{"formula": "Ta4VC5 (tantalum vanadium carbide)", "sg": "R-3m", "xc": "DFT (PBEsol)", "unit cell volume (hexagonal axes, 30 atoms) [Å³]": 315.9}
{"formula": "Ti4AlSn intermetallic", "sg": "P-6m2", "xc": "LAK", "unit cell volume [Å³]": 107.5, "number of formula units Z": 1}
{"formula": "CsCl-type AlRu", "xc": "revPBE", "unit cell volume (2 atoms) [Å³]": 27.30}
{"formula": "Ni3Zn3Ge", "sg": "R-3m", "xc": "vdW-DF-C09", "unit cell volume (hexagonal axes, Z = 3) [Å³]": 266.5}
{"formula": "Pt3Sb (platinum antimonide)", "sg": "I4/mmm", "xc": "DFT (PBEsol)", "cell volume [Å³]": 267.2, "number of formula units Z": 4}
{"formula": "Y2WMoSi2C", "sg": "Cm", "xc": "DFT (PBEsol)", "conventional cell volume [Å³]": 240.4, "number of atoms in the cell": 14}
{"formula": "Mg3Mo intermetallic", "sg": "P4/nmm", "xc": "DFT (r2SCAN)", "volume of the unit cell (Z = 20) [Å³]": 1662}
{"formula": "ZnSnO2 (zinc tin oxide)", "sg": "P4mm", "xc": "DFT-LDA", "cell volume [Å³]": 63.09, "number of formula units Z": 1}
{"formula": "Pb4Nb2O9", "sg": "P-3m1", "xc": "MACE-MPA-0 (machine-learned potential)", "volume of the conventional unit cell (Z = 1) [Å³]": 248.6, "volume per atom [Å³]": 16.57}
{"formula": "AgVF5 (silver vanadium fluoride)", "sg": "C2/c", "xc": "r2SCAN+U", "volume of the unit cell (Z = 4) [Å³]": 410.5}
{"formula": "BaAl2PbO6 (barium aluminum lead oxide)", "sg": "R-3", "xc": "DFT (r2SCAN)", "volume of the unit cell (hexagonal axes, 30 atoms) [Å³]": 446.0}
{"formula": "Zn2SSe", "sg": "R3m", "xc": "Stillinger-Weber (force field)", "unit cell volume (hexagonal axes) [Å³]": 257.1, "number of formula units Z": 3}